PBEsol gives Au2In (space group I4/mmm) a bulk modulus of 113 GPa.